{"formula": "I6Li2Te", "sg": "P-31m", "xc": "r²SCAN+D3(BJ)", "unit cell volume (9 atoms) [Å³]": 316.7}